Simulation summary

We ran hybrid DFT (HSE06) on Mg2ZrLi (P4/mmm) (on the lattice of Mg2ZrCu) and found that its density of states N(E) averaged over approximately EF ± 0.2 eV is 0.624 states/eV per atom and its mean Fermi velocity ⟨vF⟩ is 5.158 10⁵ m/s.
When Rb (Fddd) is calculated with DFT-PBEsol, the density of states N(E) averaged over approximately EF ± 0.2 eV is 0.871 states/eV per atom, the mean Fermi velocity ⟨vF⟩ is 6.287 10⁵ m/s and the structural energy difference ΔE relative to the bcc phase is 60.05 meV per atom.
When Zr6GaP2 (P-62m) is calculated with MVS, the density of states N(E) averaged over approximately EF ± 0.2 eV is 0.265 states/eV per atom.
We ran DFT-PBEsol on CaPd2SiP (I4mm) (-0.5% uniaxial strain along [100]) and found that its density of states N(E) averaged over approximately EF ± 0.2 eV is 0.452 states/eV per atom, its total energy per atom referenced to zero strain is 0.186 meV per atom and its longitudinal stress in uniaxial tension (+) or compression (−) is -0.673 GPa.